{"formula": "W-Y-Al-Ta metallic glass (20 at.% Y, 17 at.% Al and 12 at.% Ta, balance W)", "xc": "DFT (r2SCAN)", "remark": "a learned potential made the glass; some cells are partly ordered; not converged", "absolute Seebeck coefficient at 300 K [μV/K]": 2.3}
{"formula": "Bi4Te2O16I2Cl2", "sg": "#9", "xc": "DFT (r2SCAN)", "formation energy relative to the convex hull [meV atom⁻¹]": 0.0, "cohesive energy [eV per atom]": 3.46, "D_calc [g/cm^3]": 6.45, "SOC-corrected formation energy [eV per atom]": -0.903}
{"formula": "SrMgZrPt2", "sg": "I-4m2", "xc": "DFT (r2SCAN)", "real part of the dielectric function at 633 nm": 0.23, "imaginary part of the dielectric function at 633 nm": 15}
{"formula": "NbW2MoC4", "sg": "Cmm2", "xc": "DFT-LDA", "average volume per atom [A^3/atom]": 10.4}